Simulation summary

Task: estimate the r2SCAN meta-GGA result for Ta2CrB2 (space group P4/mbm, tetragonal).
Answer: resistivity at 300 K (a) 38 μΩ cm and resistivity at 300 K (c) 30 μΩ cm